Computed values

crystal, symmetry, case, theory, remark, result
Ta-Nb-Zr-La-O glass (cation ratio Ta:Nb:Zr:La = 66:18:11:5), -, -, r2SCAN+rVV10, a learned potential made the glass; this method failed its lab check; its conductivities tend to be low, thermal conductivity at 600 K from Allen-Feldman theory 0.851 W/m-K
rhombohedral BaGe₇P₁₂, "R3̄, rhombohedral", -, r²SCAN, -, constant-volume temperature coefficient of the bandgap at 300 K -0.44 meV/K; explicit (electron-phonon) part of the zero-point shift of Eg -86 meV; electron-phonon renormalization of the band gap at 300 K (fixed lattice) -173 meV
rhombohedral Ga₂AlBAs₄, "R3m, rhombohedral", -, HSE, -, electron effective mass m* 0.14 m_0
orthorhombic Ta₃B₄, "Immm, orthorhombic", -, LDA, -, DOS near EF (about ±0.4 eV) 0.273 states/eV per atom
monoclinic SrCa₄P₈, "C2/m, monoclinic", "substitutional O impurity at the P site, 8j site at (0.22, 0.35, 0.73)", HSE, -, charge-state transition level (-1/+1) referenced to the VBM 1.28 eV; charge-state transition level (-1/+1) under the CBM 0.59 eV
orthorhombic MoIr₂, "Pnma, orthorhombic", -, r²SCAN, -, ρ × λ (worst axis) 23.2 ×10⁻¹⁶ Ω m²
trigonal ScSiTe₃, "P3̄1m, trigonal", -, r2SCAN+rVV10 shifted to the HSE06 gap, -, calculated absorption edge offset above Eg 0.56 eV; direct optical absorption onset E_onset at 10 μm⁻¹ 2.35 eV; coefficient of direct absorption for 589 nm light 6.4 per μm; maximum theoretical PV efficiency for a 0.5-micrometer-thick absorber (direct absorption only) 17.3 %
tetragonal Sc₄Zr, "I4/m, tetragonal", -, r²SCAN, -, mean atomic volume 24.5 Å³/atom